According to r2SCAN meta-GGA, the (101) surface of La4HfN5 (I4) (ending in La over N, La, N and Hf and, on the other side, ending in N over La) has a mean surface excess energy per unit area of 1.02 J m⁻² and a mean direction-averaged surface stress (tensile positive) of 1.4 N/m.

At the r2SCAN meta-GGA level, a (1 1 0)-oriented Cr₄La₃SrO₁₂ surface (Cm) (terminated by 2 O, with O, SrLaCr₂, O, 2 O, 2 O and O beneath and, on the other side, terminated by 2 O, with O and La₂Cr₂ beneath) shows a mean surface excess energy per unit area of 1.45 J m⁻² and a mean direction-averaged surface stress (tensile positive) of 0.9 N/m.